First-principles data

Task: estimate the HSE06 + SOC result for InAs<sub>0.6875</sub>P<sub>0.3125</sub>/In<sub>0.9375</sub>Al<sub>0.0625</sub>As, strained to InAs<sub>0.875</sub>P<sub>0.125</sub> (001).
Answer: electron barrier from the first layer into the second -0.0577 eV, hole barrier from the first layer into the second -0.0627 eV, calculated first layer's gap 0.552 eV and calculated second layer's gap 0.431 eV

Q: What does a dielectric-dependent hybrid + SOC give for AgNbO<sub>3</sub>/KNbO<sub>3</sub>, strained to SrTiO<sub>3</sub> (001) (remark: this method failed a lab check: barrier for electrons)?
A: The electron barrier from the first layer into the second is -0.090 eV.

Q: What does HSE06 + SOC give for MgSe<sub>0.625</sub>Te<sub>0.375</sub>/AlSb, strained to InAs (110) (remark: this method failed a lab check: barrier for electrons)?
A: The electron barrier from the first layer into the second is 0.194 eV.

Task: estimate the HSE06 + SOC result for Si<sub>0.96875</sub>Sn<sub>0.03125</sub>/Ge, strained to Ge (110).
Answer: electron barrier from the first layer into the second 0.419 eV, hole barrier from the first layer into the second -0.503 eV, calculated first layer's gap 0.800 eV and calculated second layer's gap 0.716 eV

Q: What does a dielectric-dependent hybrid + SOC give for SrZrO<sub>3</sub>/Ba<sub>0.5</sub>Pb<sub>0.5</sub>HfO<sub>3</sub>, strained to Ba<sub>0.5</sub>Pb<sub>0.5</sub>HfO<sub>3</sub> (001) (remark: this method failed a lab check: barrier for electrons)?
A: The electron barrier from the first layer into the second is -0.660 eV.

Task: estimate the a dielectric-dependent hybrid + SOC result for β-Al<sub>1.25</sub>Ga<sub>0.75</sub>O<sub>3</sub>/β-Al<sub>0.25</sub>Ga<sub>1.75</sub>O<sub>3</sub>, strained to β-Al<sub>1.25</sub>Ga<sub>0.75</sub>O<sub>3</sub> (001).
Answer: electron barrier from the first layer into the second -1.034 eV, calculated first layer's gap 6.701 eV and calculated second layer's gap 5.494 eV

Q: What does HSE06 + SOC give for ZnS<sub>0.6875</sub>Te<sub>0.3125</sub>/ZnSe, strained to GaAs (001)?
A: The electron barrier from the first layer into the second is -0.0760 eV, the hole barrier from the first layer into the second is 0.361 eV, the calculated first layer's gap is 2.03 eV and the calculated second layer's gap is 2.32 eV.

Q: What does HSE06 + SOC give for In<sub>0.3125</sub>Ga<sub>0.6875</sub>P/Al<sub>0.5</sub>Ga<sub>0.5</sub>P, strained to AlP (001)?
A: The electron barrier from the first layer into the second is -0.222 eV, the hole barrier from the first layer into the second is 0.402 eV, the calculated first layer's gap is 2.031 eV and the calculated second layer's gap is 2.211 eV.

Q: What does HSE06 + SOC give for In<sub>0.4375</sub>Ga<sub>0.5625</sub>As<sub>0.4375</sub>Sb<sub>0.5625</sub>/InAs, strained to GaSb (001)?
A: The electron barrier from the first layer into the second is -0.400 eV, the hole barrier from the first layer into the second is 0.379 eV, the calculated first layer's gap is 0.284 eV and the calculated second layer's gap is 0.263 eV.

Q: What does HSE06 + SOC give for In<sub>0.5625</sub>Al<sub>0.4375</sub>As<sub>0.5625</sub>P<sub>0.4375</sub>/GaAs<sub>0.8125</sub>Sb<sub>0.1875</sub>, strained to In<sub>0.3125</sub>Ga<sub>0.6875</sub>As (001)?
A: The electron barrier from the first layer into the second is -0.288 eV, the hole barrier from the first layer into the second is -0.636 eV, the calculated first layer's gap is 1.751 eV and the calculated second layer's gap is 0.827 eV.

Task: estimate the HSE06 + SOC result for Ge<sub>0.875</sub>Sn<sub>0.125</sub>/Si<sub>0.40625</sub>Ge<sub>0.5</sub>Sn<sub>0.09375</sub>, strained to Ge (001).
Answer: electron barrier from the first layer into the second -0.0344 eV and hole barrier from the first layer into the second 0.409 eV

Task: estimate the HSE06 + SOC result for MgS/GaAs, strained to Ge (110) (remark: this method failed a lab check: barrier for electrons).
Answer: electron barrier from the first layer into the second -0.537 eV

Task: estimate the HSE06 + SOC result for Al<sub>0.9375</sub>Ga<sub>0.0625</sub>As<sub>0.75</sub>P<sub>0.25</sub>/In<sub>0.625</sub>Ga<sub>0.375</sub>P, strained to GaAs (110).
Answer: electron barrier from the first layer into the second -0.004 eV, hole barrier from the first layer into the second -0.214 eV, calculated first layer's gap 1.979 eV and calculated second layer's gap 1.761 eV

Q: What does HSE06 + SOC give for In<sub>0.0625</sub>Ga<sub>0.9375</sub>As<sub>0.6875</sub>P<sub>0.3125</sub>/In<sub>0.0625</sub>Al<sub>0.9375</sub>P, strained to GaAs (001)?
A: The electron barrier from the first layer into the second is -0.323 eV, the hole barrier from the first layer into the second is 0.768 eV, the calculated first layer's gap is 1.47 eV and the calculated second layer's gap is 1.92 eV.

Q: What does a dielectric-dependent hybrid + SOC give for AgTaO<sub>3</sub>/PbTiO<sub>3</sub>, strained to SrTiO<sub>3</sub> (001) (remark: this method failed a lab check: barrier for electrons)?
A: The electron barrier from the first layer into the second is -0.308 eV.

Q: What does HSE06 + SOC give for In0.25Ga0.75As/In0.1875Ga0.8125As on GaAs(110)?
A: The electron barrier from the first layer into the second is 0.0476 eV, the hole barrier from the first layer into the second is 0.0329 eV, the calculated first layer's gap is 0.976 eV and the calculated second layer's gap is 1.06 eV.